Task: estimate the PET-OMat-S (machine-learned potential) result for ordered Ta0.5Nb0.5V5 (space group C2/m).
Answer: transverse elastic wave velocity in the polycrystal 1.469 km s⁻¹ and elastic-constant Debye temperature TD 205.4 K

Task: estimate the SevenNet-0 (machine-learned potential) result for CsRbCd2OSe2 (space group P-1).
Answer: transverse elastic wave velocity in the polycrystal 1.381 km s⁻¹ and elastic-constant Debye temperature TD 147.2 K

Task: estimate the DFT-PBEsol result for K2Na2PoTe (space group P4mm) (superlattice period 1 + 1).
Answer: transverse elastic wave velocity in the polycrystal 1.615 km s⁻¹ and elastic-constant Debye temperature TD 163.1 K

Q: What does DFT-r2SCAN give for CaCr2In4 (space group I4/mmm) (remark: not the ground state)?
A: The transverse elastic wave velocity in the polycrystal is 2.004 km s⁻¹ and the elastic-constant Debye temperature TD is 235.9 K.

Task: estimate the MACE-MPA-0 (machine-learned potential) result for ordered BeZn0.25Cd0.75S0.5Te1.5 (space group Fmm2).
Answer: transverse elastic wave velocity in the polycrystal 2.007 km s⁻¹ and elastic-constant Debye temperature TD 226.2 K

Task: estimate the DFT-PBEsol result for ordered Cs1.5Rb1.5Au2I (space group C2/m).
Answer: transverse elastic wave velocity in the polycrystal 0.952 km s⁻¹ and elastic-constant Debye temperature TD 88.29 K